Calculated properties

| crystal | symmetry | method | result |
|---|---|---|---|
| cubic perovskite MgSnO3 | - | GGA-PBE | volume of the unit cell (Z = 1) 65.24 Å³ |
| RbBiO2 | C2/c | GGA-PBEsol | volume of the unit cell 335.6 Å³; number of atoms in the cell 16 |